Calculated properties

CoP (space group P-6m2) was studied in PET-OMat-S (machine-learned potential), where its unit-cell volume equals 24.18 Å³ and its number of atoms in the cell equals 2.
Within DFT-r2SCAN, the Ta-Rh-Au compound TaRhAu (space group I4mm, #107) is found to have a unit-cell volume of 98.04 Å³ and a number of atoms in the cell of 6.
Within MACE-MPA-0 (machine-learned potential), the zinc silicide Zn3Si5 (space group R-3m, #166) is found to have a unit-cell volume (hexagonal axes, Z = 3) of 378.1 Å³.
Within PET-OMAD-S+D3(BJ) (machine-learned potential), the lead cadmium iodide Pb2CdI6 (space group P-31m, #162) is found to have a unit-cell volume of 326.2 Å³, a number of formula units Z of 1 and a volume per atom of 36.25 Å³.
Sr2GeO2Te2 (space group C2/m) was studied in DFT-HSE06, where its unit-cell volume equals 324.4 Å³ and its number of atoms in the cell equals 14.
MoRu2Cu (space group P4/mmm) was studied in DFT-HSE06, where its unit-cell volume (Z = 1) equals 54.12 Å³.
Within DFT-r2SCAN, the niobium silicide Nb6Si (space group C2/m, #12) is found to have a unit-cell volume of 491.4 Å³, a number of formula units Z of 4 and a volume per atom of 17.55 Å³.
Within MACE-MPA-0 (machine-learned potential), the calcium lanthanum iron carbide Ca3LaFe4C4 (space group I4mm, #107) is found to have a unit-cell volume (24 atoms) of 399.7 Å³.
KAg2SbS4 (space group I-42m) was studied in optB86b-vdW, where its unit-cell volume (Z = 2) equals 397.9 Å³ and its volume per atom equals 24.87 Å³.
the barium tin oxide BaSnO2 (space group Pmmn, #59) was studied in DFT-HSE06, where its unit-cell volume equals 197.5 Å³ and its number of formula units Z equals 2.
ordered Mg0.75Zn0.25O (space group P-43m, #215) was studied in DFT-r2SCAN, where its unit-cell volume (8 atoms) equals 94.64 Å³.
YMo2Fe5Co5 (space group P-1) was studied in DFT-r2SCAN, where its unit-cell volume equals 172.5 Å³ and its number of formula units Z equals 1.